First-principles data

Within PBEsol+DMFT, V8Cr in I4/mmm is found to have a Sommerfeld coefficient of 40.833 mJ/(mol K²).
Hf3Ni2CuAl3 in P-62m was studied in r²SCAN, where its energy above the ground-state hull equals 34 meV atom⁻¹, its atomisation energy per atom equals 5.36 eV per atom, its DOS at the Fermi level equals 0.37 per eV per atom, its bare Sommerfeld coefficient equals 7.83 mJ/(mol K²), its density equals 9.39 g/cm^3 and its SOC-corrected formation energy equals -0.578 eV per atom.
Within r2SCAN+rVV10, amorphous silicon aluminum oxynitride (Si0.53Al0.47O1.24N0.35) (remark: a learned potential made the glass) is found to have a S_vib at T = 300 K of 1.55 k_B per atom and a zero-point vibrational energy of 100 meV atom⁻¹.
Within GGA-PBEsol, B2PBi in R3m is found to have a lowest zone-centre optic mode frequency (negative when imaginary) of 122.7 cm-1, a mean linear expansion coefficient α at 300 K of 5.161 ppm/K, a CTE perpendicular to c at 300 K of 5.258 ppm/K, a linear thermal expansion coefficient parallel to the c axis at 300 K of 4.966 ppm/K, a macroscopic Grüneisen parameter at 300 K of 0.917 and an isobaric heat capacity Cp at T = 300 K of 72.40 J/(mol K).
Within HSE06, harmonic, NiPtP4 in P21/c (element: Pt) is found to have a HSE06 ratio of the top to the bottom of the first phonon gap (1 if gapless) of 1.02, a zero-point vibrational energy calculated with HSE06 of 58.5 meV atom⁻¹, a S_vib (298 K, HSE06) of 115.8 J/(mol K), a mean vibration frequency ⟨ω⟩ of platinum atoms at the HSE06 level of 166 cm-1, a HSE06 mean force constant of Pt of 377 N/m and a HSE06 rms displacement of Pt along one axis at 0 K of 0.0246 Å.
Within r²SCAN, PdCuGa4 in I4/mcm is found to have an energy above the ground-state hull of 66 meV atom⁻¹, an atomisation energy per atom of 3.44 eV per atom, a DOS at the Fermi level of 0.36 per eV per atom, a bare Sommerfeld coefficient of 5.10 mJ/(mol K²) and a density of 7.84 g/cm^3.
Ti3Ni2RhGa3 in P-62m was studied in r²SCAN, where its energy above the ground-state hull equals 26 meV atom⁻¹, its atomisation energy per atom equals 4.78 eV per atom, its DOS at the Fermi level equals 0.45 per eV per atom, its bare Sommerfeld coefficient equals 9.45 mJ/(mol K²) and its density equals 7.54 g/cm^3.
Ba2Au5Si2 in P4/mmm was studied in r²SCAN, where its energy above the ground-state hull equals 67 meV atom⁻¹, its atomisation energy per atom equals 3.95 eV per atom, its DOS at the Fermi level equals 0.31 per eV per atom, its bare Sommerfeld coefficient equals 6.57 mJ/(mol K²), its density equals 9.16 g/cm^3 and its SOC-corrected formation energy equals -0.560 eV per atom.
Within PBEsol+DMFT, Ru3GaGe2 in P-6m2 is found to have a Sommerfeld coefficient of 36.150 mJ/(mol K²).
TiCuSi in Pnma was studied in r²SCAN, where its energy above the ground-state hull equals 0.0 meV atom⁻¹, its atomisation energy per atom equals 4.99 eV per atom, its DOS at the Fermi level equals 0.56 per eV per atom, its bare Sommerfeld coefficient equals 3.96 mJ/(mol K²) and its density equals 5.68 g/cm^3.
TiNi9Ga2 in P4/mmm was studied in r²SCAN, where its energy above the ground-state hull equals 0.0 meV atom⁻¹, its atomisation energy per atom equals 4.70 eV per atom, its DOS at the Fermi level equals 0.63 per eV per atom, its bare Sommerfeld coefficient equals 17.9 mJ/(mol K²) and its density equals 8.87 g/cm^3.
Within PBEsol+DMFT, La3Fe2O3P2 in I4/mmm (+1.5% shear strain between [100] and [001]) is found to have a Sommerfeld coefficient of 14.38 mJ/(mol K²).
Sr2Pd3Ga5 in Ibam was studied in r²SCAN, where its energy above the ground-state hull equals 11 meV atom⁻¹, its atomisation energy per atom equals 3.71 eV per atom, its DOS at the Fermi level equals 0.36 per eV per atom, its bare Sommerfeld coefficient equals 8.6 mJ/(mol K²) and its density equals 7.03 g/cm^3.
MoPt in P21/m was studied in PBEsol+DMFT, where its Sommerfeld coefficient equals 4.684 mJ/(mol K²).
Within PBEsol+DMFT, TaVTi2Se8 in P-1 is found to have a Sommerfeld coefficient of 38.23 mJ/(mol K²).
Within r²SCAN, LaYNi3 in Cmcm is found to have an energy above the ground-state hull of 23 meV atom⁻¹, an atomisation energy per atom of 4.71 eV per atom, a DOS at the Fermi level of 0.83 per eV per atom, a bare Sommerfeld coefficient of 9.80 mJ/(mol K²) and a density of 6.90 g/cm^3.